compound	symmetry	measured	method	remark	formation energy per atom [eV atom⁻¹]
Cs<sub>2</sub>AgCuCl<sub>4</sub>	Fddd	-	r2SCAN+rVV10	-	-1.47
CuH	P63mc	formation enthalpy 5.1 kcal/mol (298 K)	LAK	-	0.09
Ti<sub>3</sub>Nb	Amm2	-	DFT (PBEsol)	-	0.04
tetragonal NaBiPd2F8	I422	-	DFT (r2SCAN)	-	-2.07
ZnGa(CN<sub>2</sub>)N	Pmn2<sub>1</sub>	-	r2SCAN+rVV10	-	-0.30
Sr<sub>2</sub>Mg<sub>2</sub>Bi<sub>3</sub>	C2/m	-	r2SCAN+rVV10	-	-0.82
monoclinic rubidium potassium thorium telluride (RbK3Th2Te6)	C2/m	-	r2SCAN+rVV10	-	-1.43
ZrAl<sub>2</sub>Si	I4/mmm	-	hybrid DFT (HSE06)	doubtful: it includes the strain energy of another functional's geometry	-0.51
Sc<sub>3</sub>Cu<sub>3</sub>Ge<sub>2</sub>Si	P-62m	-	DFT (r2SCAN)	-	-0.71
C<sub>18</sub>H<sub>14</sub>OS<sub>2</sub>	P-1	-	r2SCAN+rVV10	-	-0.02
Ag<sub>8</sub>CuSb<sub>3</sub>	P3m1	-	r2SCAN+SOC	-	0.21
HgSnSTe	P2/m	-	AM05	doubtful: it includes the strain energy of another functional's geometry	-0.31